With r²SCAN, we obtain for CaLaInGa in F-43m a Drude plasma energy ħΩ_p of 4.82 eV, an RMS Fermi velocity of 6.36 ×10⁵ m/s and an electrical resistivity times electron MFP of 14.1 ×10⁻¹⁶ Ω m². With r2SCAN+rVV10, we obtain for BiPt2Te3 in P-3m1, trigonal a Drude plasma energy ħΩ_p of 4.57 eV, an RMS Fermi velocity of 7.63 ×10⁵ m/s, an electrical resistivity times electron MFP of 19.1 ×10⁻¹⁶ Ω m², a minimum unscreened plasma frequency of 3.86 eV, a highest plasma frequency ω_p in any direction of 4.89 eV and a resistivity scaling figure of merit ρλ for the best axis of 17.0 ×10⁻¹⁶ Ω m². With r2SCAN+rVV10, we obtain for La6Ge2AsS3 in C2/m a Drude plasma energy ħΩ_p of 2.68 eV, an RMS Fermi velocity of 5.83 ×10⁵ m/s, an electrical resistivity times electron MFP of 40.5 ×10⁻¹⁶ Ω m², a minimum unscreened plasma frequency of 2.41 eV, a highest plasma frequency ω_p in any direction of 2.86 eV and a resistivity scaling figure of merit ρλ for the best axis of 35.6 ×10⁻¹⁶ Ω m². With r²SCAN, we obtain for Sc2HfFe in Pnma, orthorhombic a Drude plasma energy ħΩ_p of 1.58 eV, an RMS Fermi velocity of 1.67 ×10⁵ m/s, an electrical resistivity times electron MFP of 36.2 ×10⁻¹⁶ Ω m², a minimum unscreened plasma frequency of 1.45 eV, a highest plasma frequency ω_p in any direction of 1.65 eV and a resistivity scaling figure of merit ρλ for the best axis of 31.5 ×10⁻¹⁶ Ω m².